1. orthorhombic Al8 Co3 Cu2 in Cmmm, #65: r2SCAN lightness (L*) 74, CIELAB red-green coordinate a* 3, colour coordinate b* 4, colour coordinate C* (CIELAB) 5
2. NbW4 in C2/m: r2SCAN lightness (L*) 79, CIELAB red-green coordinate a* 2, colour coordinate b* 2, colour coordinate C* (CIELAB) 3
3. η-Ti4Ni2N: r2SCAN lightness (L*) 74, CIELAB red-green coordinate a* 2, colour coordinate b* -8, colour coordinate C* (CIELAB) 8
4. NaPb2RhO6 in R3: r2SCAN lightness (L*) 57, CIELAB red-green coordinate a* 0.00, colour coordinate b* 9, colour coordinate C* (CIELAB) 9